{"formula": "Ce3PN5", "sg": "I4/mcm", "xc": "r²SCAN", "energy above hull [meV/atom]": 0.0, "cohesive energy [eV/atom]": 5.90, "density [g/cm³]": 7.21}
{"formula": "Nb2GeSiSb2", "sg": "P-4m2", "xc": "r²SCAN", "nearest neighbours (Ge–Si) [Å]": 2.61, "nearest neighbours (Nb–Ge) [Å]": 2.72, "nearest neighbours (Nb–Sb) [Å]": 2.86}
{"formula": "LaClF2", "sg": "Cmcm", "xc": "r²SCAN shifted to the HSE06 gap", "onset of direct absorption at 1 per μm [eV]": 6.92, "calculated onset above band gap [eV]": 0.19, "onset of direct absorption at 10 per μm [eV]": 7.03, "direct absorption at 589 nm [per μm]": 0.00, "efficiency of an ideal solar cell 0.5 μm thick by direct absorption [%]": 0.0}
{"formula": "La2O2(O2)", "sg": "C2/m", "xc": "r²SCAN", "mean phonon frequency (La) [cm-1]": 144, "mean phonon frequency (O) [cm-1]": 360}
{"formula": "Nb2Mo2S3Se5", "sg": "Cm", "case": "nanosheet, 2L", "xc": "rVV10", "cleavage energy [J/m2]": 0.51}
{"formula": "Tl6SnCl8", "sg": "R-3", "xc": "r²SCAN+rVV10", "electron density of states mass [m_e]": 3.7, "effective density of conduction states at 300 K [per cm³]": 1.8e+20, "distance to the next conduction band [eV]": 0.02, "hole mass [m_e]": 3.9, "hole density of states mass [m_e]": 7.8, "effective density of valence states at 300 K [per cm³]": 5.5e+20}
{"formula": "Ag2UF6", "sg": "P-62m", "xc": "GAM", "formation energy [eV/atom]": -2.69}
{"formula": "CaLa3Sb4", "sg": "Pm-3m", "xc": "r²SCAN+rVV10", "states at the Fermi level per eV per atom of its element (Ca 3d)": 0.25, "states at the Fermi level per eV per atom of its element (La 5d)": 0.24, "states at the Fermi level per eV per atom of its element (La 4f)": 0.10, "states at the Fermi level per eV per atom of its element (Sb 5s)": 0.003, "states at the Fermi level per eV per atom of its element (Sb 5p)": 0.84}
{"formula": "Ba5BiP2", "sg": "I4/mcm", "xc": "r²SCAN+rVV10", "volume [Å³/atom]": 38.1}
{"formula": "tin hexaselenohypodiphosphate", "sg": "P2_1/c", "xc": "r²SCAN+rVV10", "remark": "without LO-TO splitting", "highest zone-center phonon frequency [cm-1]": 474}
{"formula": "HfNb4Mo5", "sg": "P4/mmm", "xc": "r²SCAN", "nearest neighbours (Nb–Mo) [Å]": 2.76, "nearest neighbours (Hf–Mo) [Å]": 2.87}
{"formula": "NbVGa2", "sg": "P4/mmm", "xc": "r²SCAN", "unscreened plasma energy of free electrons [eV]": 4.40, "least unscreened plasma energy over polarisations [eV]": 3.55, "lowest plasmon [eV]": 15.84, "plasmonic quality −ε1/ε2 at 633 nm": 0.35, "sunlight absorbed by an opaque piece [%]": 40, "daylight through a 10 nm film [%]": 29}
{"formula": "tricalcium tungstate", "sg": "P2_1/c", "xc": "r²SCAN with spin–orbit coupling", "valence spin splitting [meV]": 0.00, "valence spin splitting coefficient α [eV Å]": 0.00, "conduction spin splitting [meV]": 0.00, "conduction spin splitting coefficient α [eV Å]": 0.00}
{"formula": "LiCeZrN3", "sg": "P2_1/m", "xc": "r²SCAN", "mean Bader charge (Li) [e]": 0.87, "mean Bader charge (Ce) [e]": 2.02, "mean Bader charge (Zr) [e]": 2.28, "mean Bader charge (N) [e]": -1.72}
{"formula": "AlBNP", "sg": "Pmc21", "xc": "PBEsol", "volume [Å³/atom]": 11.5}
{"formula": "Sr2ZrO4", "sg": "Pbam", "case": "T/K = 600", "xc": "r²SCAN", "frequency below which heat is carried (50%) [cm-1]": 71, "frequency below which heat is carried (90%) [cm-1]": 234}